DFT results

Ga2AsP (100) [P-4m2] [zincblende (110)] with an AlInP2 (112) [P-4m2] [zincblende (110)] overlayer, lattice match 3; r2SCAN+rVV10 with HSE06 band edges (remark: not checked against measurements); VBO (AlInP2 relative to Ga2AsP): -0.47 eV; CBO (AlInP2 relative to Ga2AsP): -0.04 eV
BaCu2Se2 (001) [Pnma] with an AlSb (110) [F-43m] overlayer; r2SCAN+rVV10 with HSE06 band edges; VBO (AlSb relative to BaCu2Se2): 0.174 eV; CBO (AlSb relative to BaCu2Se2): 0.0388 eV
Ba3In2O6 (001) [I4/mmm] with a ZnGa2O4 (100) [Fd-3m] overlayer; r2SCAN+rVV10 with HSE06 band edges; VBO (ZnGa2O4 relative to Ba3In2O6): -2.93 eV; CBO (ZnGa2O4 relative to Ba3In2O6): -0.63 eV
BiNbO4 (110) [Pnna] with a Ca3SnO (110) [Pm-3m] overlayer; r2SCAN+rVV10 with HSE06 band edges; VBO (Ca3SnO relative to BiNbO4): 3.21 eV